First-principles data

According to DFT-r2SCAN, BaSr3Cu8B8O24 (P222, orthorhombic) has a formation energy relative to the convex hull of 36 meV per atom, a cohesive energy E_c of 5.65 eV per atom and a ρ of 4.12 g/cm^3.
At the DFT-r2SCAN level, CdAl3La4 (C2/m, monoclinic) shows a density of states N(E) averaged over approximately E_F ± 0.2 eV of 0.542 states/eV per atom, a modulus of rigidity (Hill average) of 32.25 GPa, a Hill Young's modulus E_H of 80.48 GPa, a Poisson's ratio ν_H in the Hill approximation of 0.248, a polycrystalline longitudinal sound velocity of 4.101 km s⁻¹ and a transverse wave speed c_T in a polycrystalline solid of 2.374 km s⁻¹.